First-principles data

DFT-r2SCAN predicts that Cr6NiPt (space group Pm-3) has a volume of the conventional unit cell of 105.0 Å³ and a number of formula units Z of 1.

r2SCAN+D3(BJ) gives C10H12N2O8S2 (space group P-1) a unit cell volume (34 atoms) of 344.2 Å³ and a volume per atom of 10.12 Å³.

DFT-PBEsol predicts that InGaAl2N4 (space group Pm, monoclinic) has a volume of the unit cell of 94.96 Å³ and a number of formula units Z of 1.

DFT-r2SCAN gives Gd2S3 (gadolinium sesquisulfide) (space group Pnma, orthorhombic) a unit cell volume of 445.0 Å³ and a number of formula units Z of 4.

SevenNet-l3i5 (machine-learned potential) gives GeSiO4 (space group Cmmm) a unit cell volume of 105.4 Å³ and a number of formula units Z of 2.

DFT-r2SCAN predicts that Li6Ca3(BO3)4 (space group P312, trigonal) has a conventional cell volume of 256.5 Å³, a number of formula units Z of 1 and a volume per atom of 10.26 Å³.

r2SCAN+rVV10 gives KLiSrBr4 (space group P21/m, monoclinic) a unit cell volume of 427.1 Å³ and a number of atoms in the cell of 14.

DFT-PBEsol predicts that TiNi2Sn (space group Fm-3m, cubic) has a unit cell volume (Z = 4) of 220.3 Å³ and a volume per atom of 13.77 Å³.

PET-OMat-S (machine-learned potential) gives Co2ZrSi2 (space group I4/mmm) a volume of the conventional unit cell of 135.6 Å³ and a number of atoms in the cell of 10.

EAM (force field) gives Pt4Au2Ag3 (space group C2/m, monoclinic) a unit cell volume (18 atoms) of 280.5 Å³ and a volume per atom of 15.58 Å³.

MACE-MPA-0 (machine-learned potential) predicts that Be2TaVC2 (space group P-6m2) has a unit cell volume of 50.90 Å³ and a number of formula units Z of 1.

r2SCAN+rVV10 gives Cu2Cr4Te3Se3 (space group P31m, trigonal) a conventional cell volume of 239.6 Å³, a number of atoms in the cell of 12 and a volume per atom of 19.97 Å³.

DFT-PBEsol predicts that TaWReP3 (space group Cm, monoclinic) has a cell volume (12 atoms) of 173.8 Å³.

DFT-r2SCAN gives SrCu2Sb2 (space group P4/nmm, tetragonal) a volume of the unit cell (10 atoms) of 224.2 Å³.

DFT (LDA) predicts that Li2AuSn (space group F-43m, cubic) has a cell volume V (16 atoms) of 258.2 Å³.

r2SCAN+rVV10 predicts that In6HfS8 (space group Fm-3m) has a unit cell volume of 1369 Å³, a number of atoms in the cell of 60 and a volume per atom of 22.82 Å³.